At the r2SCAN+rVV10 level, Ba2SbAt (R-3m) shows an average volume per atom of 46.6 Å^3/atom.